DFT results

formula & symmetry & method & result \\
\hline
CN$_3$Ta$_2$W$_2$ & Pm & r2SCAN & unit cell volume (Z = 1) 84.35 Å³ \\
Y2Ni2Al & Immm & r2SCAN & unit cell volume (10 atoms) 186.8 Å³; volume per atom 18.68 Å³ \\
GaInN$_2$ & P$\bar{4}$m2 & LDA & unit cell volume 51.70 Å³; number of formula units Z 1 \\
Sb$_2$Te$_3$Y$_4$ & P$\bar{4}$3m & LDA & unit cell volume (9 atoms) 333.1 Å³ \\